Calculated properties

* LiNbO3-type ZnGeO3: DFT (r2SCAN) volume of the conventional unit cell (hexagonal axes, Z = 6) 284.4 Å³
* Hg2Sb2HBr (space group R3m): r²SCAN+rVV10 volume of the conventional unit cell (hexagonal axes, 18 atoms) 578.9 Å³, volume per atom 32.16 Å³
* Fe2Ta2TeSe5 (space group Pm): rVV10 (remark: not the ground state) volume of the conventional unit cell 224.1 Å³, number of formula units Z 1, volume per atom 22.41 Å³
* TiTa10Nb3C7 (space group P3m1): DFT (r2SCAN) volume of the conventional unit cell (Z = 1) 289.0 Å³, volume per atom 13.76 Å³
* ScMgRuSb (space group F-43m): DFT (r2SCAN) volume of the conventional unit cell (Z = 4) 295.5 Å³, volume per atom 18.47 Å³
* chalcopyrite CuInSe2: rVV10 volume of the conventional unit cell 414.4 Å³, number of formula units Z 4
* Ge3Hf3N8 (space group R-3m): SevenNet-l3i5 (machine-learned potential) volume of the conventional unit cell (hexagonal axes) 500.8 Å³, number of atoms in the cell 42, volume per atom 11.92 Å³
* ErNbO4 (space group I-4m2): SevenNet-l3i5 (machine-learned potential) volume of the conventional unit cell 179.5 Å³, number of formula units Z 2
* NiSi (space group Pmmn): DFT (LDA) volume of the conventional unit cell 43.93 Å³, number of atoms in the cell 4, volume per atom 10.98 Å³
* Tl4As3 (space group R-3m): DFT-PBEsol volume of the conventional unit cell (hexagonal axes) 533.8 Å³, number of formula units Z 3, volume per atom 25.42 Å³
* CaVO2 (space group R-3m): r²SCAN+U volume of the conventional unit cell (hexagonal axes) 139.3 Å³, number of atoms in the cell 12
* NaCl-type ThS: DFT-PBEsol volume of the conventional unit cell (8 atoms) 180.7 Å³, volume per atom 22.59 Å³
* K3TeF (space group R-3m): DFT-PBEsol volume of the conventional unit cell (hexagonal axes) 425.2 Å³, number of atoms in the cell 15
* BePbSn2As4 (space group I-4): DFT (r2SCAN) volume of the conventional unit cell (16 atoms) 439.3 Å³, volume per atom 27.45 Å³
* BaSrNb2O6 (space group Fm-3m): DFT-PBE volume of the conventional unit cell 549.4 Å³, number of formula units Z 4
* PbHgSeTe (space group P4/mmm): DFT-PBEsol volume of the conventional unit cell (4 atoms) 113.1 Å³, volume per atom 28.29 Å³
* Sc2GaN3 (space group C2/m): BEEF-vdW volume of the conventional unit cell 264.9 Å³, number of formula units Z 4
* HfTiNb2C2N2 (space group P3m1): DFT (r2SCAN) volume of the conventional unit cell 87.48 Å³, number of formula units Z 1
* BaTa2Se3S3 (space group Cm): DFT (r2SCAN) volume of the conventional unit cell 511.9 Å³, number of atoms in the cell 18
* Sc2BiTe (space group Pbcm): r²SCAN+rVV10 volume of the conventional unit cell (Z = 4) 422.4 Å³
* Cd4TeSe3 (space group Pmm2): r²SCAN+rVV10 volume of the conventional unit cell 238.9 Å³, number of formula units Z 1, volume per atom 29.86 Å³
* NiSnS2 (space group P-3m1): DFT-PBEsol volume of the conventional unit cell (Z = 1) 68.83 Å³
* B2PSb (space group R3m): hybrid DFT (HSE06) volume of the conventional unit cell (hexagonal axes, 24 atoms) 352.0 Å³, volume per atom 14.67 Å³
* LaYIn2 (space group P4/mmm): DFT (r2SCAN) volume of the conventional unit cell 115.6 Å³, number of atoms in the cell 4, volume per atom 28.91 Å³